Computed values

CsNa$_{8}$Br [Amm2] by optB86b-vdW → computed E$_{g}$ 0.0 eV